Calculated properties

Cl2H2I2U (space group C2/m, #12) was studied in r²SCAN+rVV10, where its formation energy per atom equals -1.13 eV atom⁻¹.
Sc2GeSe4 (space group R-3m) was studied in r²SCAN+D4, where its formation energy per atom equals -1.39 eV atom⁻¹.
Within B3LYP, La5Si3 (space group I4/mcm, #140) is found to have a formation energy per atom of -0.60 eV atom⁻¹.
Within r²SCAN+rVV10, BrSSc (space group Pmmn, #59) is found to have a formation energy per atom of -2.11 eV atom⁻¹.